Crystal	Space group	System	Functional	Remark	Result
MgO	Fm-3m	Li on Mg's site next to Na on Mg's site	DFT-r2SCAN	-	minimum computed energy of the pair at 4.21 Å relative to the pair at its shortest separation (total charge -2) -0.04 eV
indium gallium zinc oxide	P2/m	complex formed by a vacancy on the In sublattice and a Mg dopant on a Zn site (VIn–MgZn), atomically ordered alloy	DFT-r2SCAN	Mg_Zn–v_In(-3) can rearrange into a lower defect; Mg_Zn–v_In can rearrange into a lower defect	minimum computed energy of the pair at 4.85 Å relative to the pair at its shortest separation (total charge -3) -0.02 eV; minimum computed energy of the pair at 4.86 Å relative to the pair at its shortest separation (total charge -3) -0.01 eV
corundum (aluminum(III) oxide)	-	complex formed by a N dopant on an O site and a Hf dopant on an Al site (NO–HfAl)	DFT-r2SCAN	-	minimum computed energy of the pair at 3.22 Å relative to the pair at its shortest separation (total charge 0) 0.29 eV; minimum computed energy of the pair at 3.43 Å relative to the pair at its shortest separation (total charge 0) 0.34 eV; minimum computed energy of the pair at 3.56 Å relative to the pair at its shortest separation (total charge 0) 0.53 eV; minimum computed energy of the pair at 3.86 Å relative to the pair at its shortest separation (total charge 0) 0.55 eV; minimum computed energy of the pair at 4.16 Å relative to the pair at its shortest separation (total charge 0) 0.60 eV; minimum computed energy of the pair at 4.33 Å relative to the pair at its shortest separation (total charge 0) 0.60 eV
wurtzite gallium mononitride	P63mc	complex formed by a Sn dopant on a Ga site and a Si dopant on a Ga site (SnGa–SiGa)	DFT-r2SCAN	-	minimum computed energy of the pair at 4.5 Å relative to the pair at its shortest separation (total charge +2) -0.11 eV
cubic Y2O3	Ia-3	Al on Y's site next to Al on Y's site	DFT-r2SCAN	-	minimum computed energy of the pair at 5.31 Å relative to the pair at its shortest separation (total charge 0) 0.48 eV; minimum computed energy of the pair at 5.35 Å relative to the pair at its shortest separation (total charge 0) 0.29 eV
wurtzite zinc monoxide	P63mc	complex formed by a N dopant on an O site and a Mg dopant on a Zn site (NO–MgZn)	DFT-r2SCAN	-	minimum computed energy of the pair at 3.23 Å relative to the pair at its shortest separation (total charge -1) -0.37 eV; minimum computed energy of the pair at 3.79 Å relative to the pair at its shortest separation (total charge -1) -0.35 eV; minimum computed energy of the pair at 4.57 Å relative to the pair at its shortest separation (total charge -1) -0.35 eV
wurtzite aluminium nitride	P63mc	complex formed by a Ga dopant on an Al site and a C dopant on a N site (GaAl–CN)	DFT-r2SCAN	-	minimum computed energy of the pair at 3.08 Å relative to the pair at its shortest separation (total charge -1) 0.28 eV; minimum computed energy of the pair at 3.64 Å relative to the pair at its shortest separation (total charge -1) 0.26 eV; minimum computed energy of the pair at 4.37 Å relative to the pair at its shortest separation (total charge -1) 0.28 eV
cubic zinc telluride	-	complex formed by a vacancy on the Zn sublattice and a P dopant on a Te site (VZn–PTe)	DFT-r2SCAN	P_Te–v_Zn can rearrange into a lower defect	minimum computed energy of the pair at 5.07 Å relative to the pair at its shortest separation (total charge -3) -0.80 eV
monoclinic hafnium(IV) oxide	P21/c	complex formed by an Y dopant on a Hf site and a Ta dopant on a Hf site (YHf–TaHf)	DFT-r2SCAN	-	minimum computed energy of the pair at 4.54 Å relative to the pair at its shortest separation (total charge 0) 0.16 eV
m-zirconium(IV) oxide	-	complex formed by a Sr dopant on a Zr site and a Ga dopant on a Zr site (SrZr–GaZr)	DFT-r2SCAN	-	minimum computed energy of the pair at 4.56 Å relative to the pair at its shortest separation (total charge -3) 0.38 eV
cubic boron monoarsenide	-	complex formed by a vacancy on the B sublattice and a Si dopant on a B site (VB–SiB)	DFT-r2SCAN	-	minimum computed energy of the pair at 4.78 Å relative to the pair at its shortest separation (total charge -2) 0.61 eV
zinc-blende indium monophosphide	-	complex formed by a Mg dopant on an In site and a C dopant on a P site (MgIn–CP)	DFT-r2SCAN	-	minimum computed energy of the pair at 4.9 Å relative to the pair at its shortest separation (total charge -2) -0.14 eV